- EuSnI4 (C2/m): r²SCAN+rVV10 shifted to the HSE06 gap refractive index at 589 nm nearly normal to the bc plane 2.17, refractive index (589 nm, 3° from c) 2.24, refractive index along the b axis at 589 nm 2.27
- Ti4V3C3N4 (R3m, rhombohedral), point defect Mn_V (site 3 of 3), 11.1% Mn-doped: PBEsol+DMFT largest lasting magnetic moment of any d shell in the paramagnetic regime 3.840 Bohr magnetons, largest unscreened (instantaneous) d-shell local moment 4.006 Bohr magnetons